Calculated properties

Formula  Symmetry  Case  Functional  Remark  Result
γ-TiAl  P4/mmm  -  BEEF-vdW  -  spin contribution to the Ti magnetic moment 0.00 Bohr magnetons
tetragonal PbTiO3  P4mm, no. 99  r²SCAN-relaxed geometry  HSE  -  calculated bandgap energy 3.06 eV
PuZrF6  R-3m, no. 166  -  r2SCAN+U  -  spin splitting between the valence band edges 7.47 eV; energy of the other spin channel's band edge above the conduction band minimum 0.30 eV
CuPdCl6  C2/m, no. 12  -  r2SCAN+rVV10 shifted to the HSE06 gap  -  calculated absorption onset relative to the band gap 0.59 eV; direct absorption onset at α = 10 μm⁻¹ 2.00 eV; α at 589 nm (direct transitions only) 20 per μm; ideal PCE at 0.5 μm absorber thickness (direct transitions only) 18.8 %
CaPtPb2O6  Cmmm, no. 65  +4.5% [100] uniaxial strain, lateral dimensions fixed  HSE  doubtful: the average over energy may be far from the value at the Fermi level itself, and can even change the other way  D(E) averaged from about 0.2 eV below to about 0.2 eV above E_F 0.081 states/eV per atom
Na2LiCoH6  P-3m1, no. 164  neutral Li_Co, 60-atom supercell, elemental reference states  HSE  -  ΔE_f 5.82 eV
ZrSiSe(001) on BaTiF6(10-10)  -  -  r2SCAN+rVV10  this method failed a lab check: work of separation  work per unit area to separate the interface into two free surfaces 0.242 J/m2
Zn3Ru4O12  Im-3, no. 204  -  r²SCAN  -  V/N 10.8 Å^3/atom